First-principles data

Formula  Space group  Case  Theory  Calculated energy gap [eV]
Sc4FeZn3  P4/mmm, tetragonal  (110) facet, t_film = 4.5 Å  r2SCAN  0.00
MnTaSe3  P21/m  at 4 GPa  r²SCAN+rVV10  0.00
Na4Be4AsP3  I4mm, tetragonal  3 GPa  PBEsol  1.42
BaPd3Au2  P6/mmm, hexagonal  -  HISS  0.00
YGaCO  R-3m, rhombohedral  in the unit cell of YAlCO  HSE12  1.86
CsRb2Au3Bi2  R-3m, rhombohedral  -  HSE06  1.46
FeIn2Se4  I-42m, tetragonal  -  HSE06  1.79
Tl2ZnCoF6  Fm-3m, cubic  -  HSE06  4.73